Computed values

Within DFT (r2SCAN), the La-Sc-Ni compound La2ScNi2 (No. 127) is found to have a formation energy of -0.19 eV/atom.
Within DFT (r2SCAN), Ti5ZnSb2 (titanium zinc antimonide) (No. 140) is found to have a formation energy of -0.50 eV/atom.
Within hybrid DFT (HSE06), LiIn2BiSe2 (lithium indium bismuth selenide) (No. 119) is found to have a formation energy of -0.63 eV/atom.
Tl2BiSbSe4 (No. 74) was studied in r2SCAN+rVV10, where its formation energy equals -0.43 eV/atom.
the Pd-Ag-Ga compound PdAgGa4 (No. 70) was studied in DFT (r2SCAN), where its formation energy equals -0.17 eV/atom.
Al2Mo3O12 (P21/c) was studied in revPBE, where its formation energy equals -2.20 eV/atom.
Within DFT (r2SCAN), the Ca-In-Sn compound CaIn2Sn (No. 123) is found to have a formation energy of -0.41 eV/atom.
Within r2SCAN+rVV10, C10H6BrN3S (No. 2) is found to have a formation energy of 0.14 eV/atom.
PbZn2SeTe2 (No. 156) was studied in r2SCAN+rVV10, where its formation energy equals -0.38 eV/atom.
Zr4N (zirconium nitride) (No. 221) was studied in SCAN, where its formation energy equals -0.84 eV/atom.
Within DFT (r2SCAN), Ta4Ni2Pt3 (Immm) is found to have a formation energy of -0.51 eV/atom.
TiMo2CN2 (No. 156) was studied in PET-OMat-S (machine-learned potential), where its formation energy equals -0.65 eV/atom.